Computed values

C11H17CoNO7S2 (C2/c) / r²SCAN+rVV10 / volume of the unit cell (Z = 4) 1530 Å³
trigonal BaTiAs₂O₈ (#147) / PBEsol / cell volume (Z = 1) 171.6 Å³
HfSSe (P3m1) / LDA / volume of the conventional unit cell 66.11 Å³ / number of formula units Z 1
rhombohedral LiPO₃ (#167) / PBEsol / unit cell volume (hexagonal axes) 318.1 Å³ / number of formula units Z 6
rhombohedral Zr₂S₃ (#148) / PBEsol / conventional cell volume (hexagonal axes) 606.8 Å³ / number of formula units Z 6 / volume per atom 20.23 Å³
orthorhombic Ta₃Al₅ (#47) / r2SCAN / unit cell volume (Z = 1) 128.9 Å³
orthorhombic Ge₃SiO₈ (#65) / r2SCAN / unit cell volume 213.8 Å³ / number of formula units Z 2 / volume per atom 8.910 Å³
WC-type TaC (P-6m2) / r2SCAN / volume of the unit cell 23.00 Å³ / number of formula units Z 1 / volume per atom 11.50 Å³